DFT results

Calculations on Fe incorporated on the Te sublattice in Bi2Te2O5(TeO3)2 (P21/c) (4e position (0.04, 0.16, 0.25), grown under conditions most conducive to this defect) with r²SCAN with HSE06 band edges (remark: further charges may be stable) yield a defect formation energy at the valence band maximum (q = -1) of 3.73 eV.
With r2SCAN, we obtain for Ac3V2N6 (I4/mmm) a bandwidth of hyperbolic dispersion of 0.54 eV and an interband ε2 averaged over 800–2500 nm of 2.6.
With r²SCAN+rVV10, we obtain for Ge0.24Te0.48S0.28 glass (remark: a learned potential made the glass) a material density of 4.508 g/cm^3, an E of 18.735 GPa, a mean coordination number (MCN) of 2.523, an average bond length of 2.496 Å and a formation energy per atom (E_form) of -0.076 eV/atom.
With r²SCAN shifted to the HSE06 gap, we obtain for SrCd3(CO3)4 (R32) a refractive index for 589 nm light polarised normal to the c axis of 1.76 and a n (E ∥ c, λ = 589 nm) of 1.58.
With r2SCAN, we obtain for Sc5Mg2Hf (I4/mmm) an average Bader charge of Sc of 0.90 e, an average Bader charge of Mg of -0.62 e and an average Bader charge of Hf of -3.25 e.
Calculations on a chemically disordered alloy of Ti(O1−xSex)2 (x = 0.031) (Pbca) with HSE06 yield a calculated band gap including spin-orbit coupling of 2.11 eV.
With r2SCAN, we obtain for Gd2GeB2O8 (Pbcn) (temperature: 300 K) a cutoff frequency for 50% of the phonon heat transport of 58 cm^-1 and a cutoff frequency for 90% of the phonon heat transport of 253 cm^-1.
With r2SCAN, we obtain for Mg2CrGa3 (Cmcm) a calculated VBM–CBM gap of 0.00 eV.